Calculated properties

At the DFT (r2SCAN) level, CaY2Sc (P4/mmm) (remark: metallic, and in good metals electrons carry most of the heat) shows a bulk-to-shear modulus ratio of 1.73, a speed of sound (longitudinal) of 4.33 km s⁻¹, a transverse speed of sound of 2.47 km s⁻¹, an average elastic wave velocity v$_m$ of 2.75 km s⁻¹, a Debye temperature of 253 K and a glass limit of κ$_{lat}$ of 0.49 W m⁻¹ K⁻¹. According to DFT (r2SCAN), hexagonal Mg$_3$RhPd$_2$In$_3$ (P$\bar{6}$2m) (remark: metallic, and in good metals electrons carry most of the heat) has a bulk-to-shear modulus ratio of 3.06, a speed of sound (longitudinal) of 4.15 km s⁻¹, a transverse speed of sound of 1.98 km s⁻¹, an average elastic wave velocity v$_m$ of 2.23 km s⁻¹, a Debye temperature of 251 K and a glass limit of κ$_{lat}$ of 0.65 W m⁻¹ K⁻¹. According to DFT (r2SCAN), monoclinic V$_5$Se$_4$S$_4$ (C2/m) has a bulk-to-shear modulus ratio of 1.46, a speed of sound (longitudinal) of 5.33 km s⁻¹, a transverse speed of sound of 3.19 km s⁻¹, an average elastic wave velocity v$_m$ of 3.53 km s⁻¹, a Debye temperature of 395 K and a glass limit of κ$_{lat}$ of 0.92 W m⁻¹ K⁻¹. At the DFT (r2SCAN) level, tetragonal V$_4$Zn$_5$ (I4/mmm) (remark: metallic, and in good metals electrons carry most of the heat) shows a bulk-to-shear modulus ratio of 1.93, a speed of sound (longitudinal) of 5.20 km s⁻¹, a transverse speed of sound of 2.88 km s⁻¹, an average elastic wave velocity v$_m$ of 3.21 km s⁻¹, a Debye temperature of 399 K and a glass limit of κ$_{lat}$ of 1.1 W m⁻¹ K⁻¹. According to r²SCAN+rVV10, monoclinic Bi$_3$S$_4$ (C2/m) (remark: metallic, and in good metals electrons carry most of the heat) has a bulk-to-shear modulus ratio of 5.59, a speed of sound (longitudinal) of 2.96 km s⁻¹, a transverse speed of sound of 1.12 km s⁻¹, an average elastic wave velocity v$_m$ of 1.28 km s⁻¹, a Debye temperature of 126 K and a glass limit of κ$_{lat}$ of 0.32 W m⁻¹ K⁻¹. At the DFT (r2SCAN) level, monoclinic YBS$_3$ (P2$_1$/c) shows a bulk-to-shear modulus ratio of 1.93, a speed of sound (longitudinal) of 5.51 km s⁻¹, a transverse speed of sound of 3.05 km s⁻¹, an average elastic wave velocity v$_m$ of 3.40 km s⁻¹, a Debye temperature of 377 K and a glass limit of κ$_{lat}$ of 0.90 W m⁻¹ K⁻¹. At the DFT (r2SCAN) level, full-Heusler Fe2TaAl (Fm-3m) shows a bulk-to-shear modulus ratio of 1.48, a speed of sound (longitudinal) of 6.58 km s⁻¹, a transverse speed of sound of 3.92 km s⁻¹, an average elastic wave velocity v$_m$ of 4.34 km s⁻¹, a Debye temperature of 556 K and a glass limit of κ$_{lat}$ of 1.5 W m⁻¹ K⁻¹. According to r²SCAN+rVV10, triclinic In$_2$(C$_2$O$_4$)(SeO$_3$)$_2$·4H$_2$O (P$\bar{1}$) has a bulk-to-shear modulus ratio of 1.99, a speed of sound (longitudinal) of 3.55 km s⁻¹, a transverse speed of sound of 1.95 km s⁻¹, an average elastic wave velocity v$_m$ of 2.17 km s⁻¹, a Debye temperature of 295 K and a glass limit of κ$_{lat}$ of 0.86 W m⁻¹ K⁻¹. According to DFT (r2SCAN), tetragonal BaY$_2$PdO$_5$ (P4/mbm) has a bulk-to-shear modulus ratio of 2.11, a speed of sound (longitudinal) of 5.98 km s⁻¹, a transverse speed of sound of 3.22 km s⁻¹, an average elastic wave velocity v$_m$ of 3.60 km s⁻¹, a Debye temperature of 446 K and a glass limit of κ$_{lat}$ of 1.2 W m⁻¹ K⁻¹. At the r²SCAN+rVV10 level, Sr2LaInSe5 (Cmc21) shows a bulk-to-shear modulus ratio of 1.93, a speed of sound (longitudinal) of 3.59 km s⁻¹, a transverse speed of sound of 1.99 km s⁻¹, an average elastic wave velocity v$_m$ of 2.22 km s⁻¹, a Debye temperature of 216 K and a glass limit of κ$_{lat}$ of 0.45 W m⁻¹ K⁻¹.